crystal  symmetry  method  zero point energy [meV/atom]  isochoric specific heat at 298 K [J/(g K)]
Co3Ir2  C2/m  r²SCAN  29.8  0.211